MgSiP$_{2}$ [Pna2$_{1}$, #33] by r2SCAN -> highest thickness-shear piezoelectric coupling K² 1.4 %, max. e31,f (clamped film) 0.35 C/m², maximum harvesting FOM (e$_{31}$,f)²/(ε_0ε_r) 1.3 GPa
BaCaSn$_{2}$O$_{6}$ [Pmn2$_{1}$, #31] by r2SCAN -> highest thickness-shear piezoelectric coupling K² 0.5 %, max. e31,f (clamped film) 0.28 C/m², maximum harvesting FOM (e$_{31}$,f)²/(ε_0ε_r) 0.56 GPa
Sr$_{5}$OS$_{4}$ [I4, #79] by r²SCAN+rVV10 and r²SCAN -> highest thickness-shear piezoelectric coupling K² 0.9 %, max. e31,f (clamped film) 0.15 C/m², maximum harvesting FOM (e$_{31}$,f)²/(ε_0ε_r) 0.21 GPa
MgZn$_{2}$Se$_{3}$ [Cc, #9] by r2SCAN -> highest thickness-shear piezoelectric coupling K² 0.3 %, max. e31,f (clamped film) 0.10 C/m², maximum harvesting FOM (e$_{31}$,f)²/(ε_0ε_r) 0.1 GPa
HfGeTe$_{4}$ [Cmc2$_{1}$, #36] by r²SCAN+rVV10 and r²SCAN -> highest thickness-shear piezoelectric coupling K² 3.7 %, max. e31,f (clamped film) 0.23 C/m², maximum harvesting FOM (e$_{31}$,f)²/(ε_0ε_r) 0.46 GPa
RhF$_{4}$ [Fdd2, #43] by PBEsol+U -> highest thickness-shear piezoelectric coupling K² 2.2 %, max. e31,f (clamped film) 0.12 C/m², maximum harvesting FOM (e$_{31}$,f)²/(ε_0ε_r) 0.36 GPa
Lu$_{15}$ScO$_{24}$ [C2, #5] by r2SCAN -> highest thickness-shear piezoelectric coupling K² 0.0 %, max. e31,f (clamped film) 0.04 C/m², maximum harvesting FOM (e$_{31}$,f)²/(ε_0ε_r) 0.01 GPa
LiGaSi [F$\bar{4}$3m, #216] by r2SCAN -> highest thickness-shear piezoelectric coupling K² 0.1 %, max. e31,f (clamped film) 0.13 C/m², maximum harvesting FOM (e$_{31}$,f)²/(ε_0ε_r) 0.09 GPa
PdF$_{4}$ [Fdd2, #43] by r2SCAN -> highest thickness-shear piezoelectric coupling K² 1.4 %, max. e31,f (clamped film) 0.10 C/m², maximum harvesting FOM (e$_{31}$,f)²/(ε_0ε_r) 0.3 GPa
MgGa2SnN4 [I-42m] by r2SCAN -> highest thickness-shear piezoelectric coupling K² 2.6 %, max. e31,f (clamped film) 0.54 C/m², maximum harvesting FOM (e$_{31}$,f)²/(ε_0ε_r) 3.3 GPa